Simulation summary

## Bi3Ho8O8Te (P4/mmm, No. 123)
r2SCAN results
volume of the conventional unit cell: 389.6 Å³
number of formula units Z: 1